DFT results

DFT-PBEsol gives Ga2 In1 Sb3 in Imm2, no. 44 a bulk modulus of 48 GPa.
PET-OMat-S (machine-learned potential) gives LaRh2P2 in I4/mmm a lowest optical phonon at the zone centre (negative if imaginary) of 86.61 cm⁻¹.
hybrid DFT (HSE06) gives GeTeSe in P21/m a theoretical band gap with spin-orbit coupling of 0.20 eV.
DFT (r2SCAN) gives Cu2 O7 Sr4 in P21/c, no. 14 an isochoric specific heat at 298 K of 0.459 J/(g K).
r²SCAN shifted to the HSE06 gap predicts that Cs3 F8 Hg1 K3 in R-3m, no. 166 has an onset of direct absorption at 1 per μm of 6.17 eV, a theoretical onset above band gap of 1.00 eV, an onset of direct absorption at 10 per μm of 6.51 eV, a direct absorption at 589 nm of 0.00 per μm and an efficiency of an ideal solar cell 0.5 μm thick by direct absorption of 0.0 %.
DFT (r2SCAN) gives As4 La2 Rh3 Ta1 in P-4m2, no. 115 a magnetisation of 0.046 T and a spin polarisation at Fermi level of 26 %.
DFT (r2SCAN) gives Hf2 Pt1 Si2 in P4/mbm, no. 127 (remark: metallic, and in good metals electrons carry most of the heat) a bulk over shear modulus of 1.90, a longitudinal sound speed of 5.05 km/s, a transverse sound speed of 2.81 km/s, a mean sound speed of 3.13 km/s, a Debye temperature of 367 K and a minimum lattice thermal conductivity of 0.92 W/(m K).
r²SCAN+rVV10 gives S1 Sb2 Te3 Y6 in C2/m, no. 12 a states at Fermi level with spin-orbit coupling of 0.30 per eV per atom.
DFT (r2SCAN) gives Y2Cu3ZnGe4 in P-4m2 a permittivity at 633 nm (ε1) of 4.4 and a permittivity at 633 nm (ε2) of 24.
DFT (r2SCAN) gives Ir2 O4 Sr1 in Pnma, no. 62 a net moment of 0.00 μB per atom.
DFT (r2SCAN) predicts that Ca3 S4 Sn1 in P4/mmm, no. 123 (remark: has imaginary modes) has a most imaginary phonon frequency of -112 cm-1, a highest phonon frequency of 329 cm-1 and a highest longitudinal phonon frequency at gamma of 329 cm-1.
DFT (r2SCAN) gives Ba2 Cu1 Pt4 Sb3 in P-4m2, no. 115 a resistivity times mean free path along worst axis of 34.2 ×10⁻¹⁶ Ω m².
DFT (LDA) predicts that an Au1 Pd1 V1(001) slab in Imm2, no. 44 has a surface energy of 2.39 J/m².
optB88-vdW predicts that a Cd1 Mg2 Te4 Zn1(11-20) slab in R3m, no. 160 (11.2 Å film) has a theoretical band gap of 1.98 eV.
hybrid DFT (HSE06) gives zircon-type yttrium orthovanadate a theoretical band gap of 4.44 eV. As measured, YVO4 (I41/amd) has a band gap of 3.7 eV (host lattice of activated phosphor).
hybrid DFT (HSE06) predicts that Ga-1212 (Sr2PrCu2GaO7) (remark: 4f levels left out) has a theoretical band gap of 2.67 eV.